crystal	space group	functional	remark	result
Ti2LaKO6	Amm2, no. 38	LDA	-	unit cell volume 229.7 Å³; number of formula units Z 2; volume per atom 11.49 Å³
Na2SiN2	C2/m, no. 12	HSE	doubtful	unit cell volume (10 atoms) 157.2 Å³
Ni7PdPtFe3	Pmmm, no. 47	GGA-PBEsol	-	unit cell volume (12 atoms) 137.6 Å³
Sn2In3Cu2	C2/m, no. 12	HSE	-	unit cell volume (14 atoms) 306.7 Å³; volume per atom 21.90 Å³
Mg3NF3	Pm-3m, no. 221	GGA-PBE	-	unit cell volume 76.46 Å³; number of atoms in the cell 7
Cs2NdBiO5	Imma	r²SCAN	-	unit cell volume (36 atoms) 782.3 Å³
Al4SiC4	P63mc, no. 186	r²SCAN	-	unit cell volume (18 atoms) 201.1 Å³
ordered PbSe0.5Te0.5	R-3m, no. 166	LDA	-	unit cell volume (hexagonal axes) 357.9 Å³; number of atoms in the cell 12